DFT results

In2Ni (Fddd); PET-OMat-S (machine-learned potential); cell volume (Z = 16): 903.4 Å³; volume per atom: 18.82 Å³
NbFeCo2O6 (P21/c); PBE+U; cell volume: 214.6 Å³; number of formula units Z: 2